Simulation summary

formula & space group & case & method & density of electronic states g(E) within roughly 0.4 eV on either side of the Fermi level [states/eV per atom] \\
\hline
Ag9In2Ga & P4/mmm & - & DFT-r2SCAN & 0.312 \\
UNi4Zn & F-43m & neutral Ni vacancy, 24-atom cell & HSEsol & 0.639 \\